| compound | space group | functional | remark | result |
|---|---|---|---|---|
| rocksalt indium nitride | Fm3̄m, cubic | DFT (PBEsol) | - | volume of the conventional unit cell 100.0 Å³; number of formula units Z 4; volume per atom 12.51 Å³ |
| trigonal Ti₂SiCN₂ | P3m1, trigonal | optB88-vdW | - | cell volume V 56.32 Å³; number of formula units Z 1 |
| rhombohedral Ga₅Al₂PAs₆ | R3m, rhombohedral | GFN1-xTB (tight binding) | - | cell volume V (hexagonal axes) 969.7 Å³; number of formula units Z 3 |
| Mg3In2Ge3Te9 | P3m1 | r2SCAN+rVV10 | - | cell volume V (17 atoms) 512.0 Å³ |
| monoclinic K₂GeSeTe | P2₁/m, monoclinic | hybrid DFT (HSE06) | - | unit-cell volume 368.4 Å³; number of formula units Z 2 |
| rhombohedral PbTi₂NbO₆ | R32, rhombohedral | CHGNet 0.3.0 (machine-learned potential) | doubtful: it relaxed to a cell whose proportions differ from the given one's by over 8% | volume of the unit cell (hexagonal axes, 30 atoms) 360.6 Å³ |
| MgCd3Te4 | Amm2 | r2SCAN+rVV10 | - | unit cell volume (16 atoms) 548.5 Å³ |
| tetragonal CoNi₅Cu₄ | P4/mmm, tetragonal | PET-OMat-S (machine-learned potential) | - | cell volume V (Z = 1) 111.2 Å³ |
| monoclinic Tl₂SnCl₄F₂ | C2/m, monoclinic | r2SCAN+rVV10 | - | unit cell volume 434.5 Å³; number of formula units Z 2 |
| rhombohedral ZnIn₁₅O₂₄ | R3̄, rhombohedral | DFT (r2SCAN) | - | volume of the unit cell (hexagonal axes, Z = 3) 1555 Å³ |
| W (tungsten) | - | DFT-LDA | - | unit cell volume 31.04 Å³; number of atoms in the cell 2; volume per atom 15.52 Å³ |
| trigonal Ni₁₀ZnP₃ | P3̄m1, trigonal | DFT (r2SCAN) | - | unit cell volume 460.7 Å³; number of formula units Z 3; volume per atom 10.97 Å³ |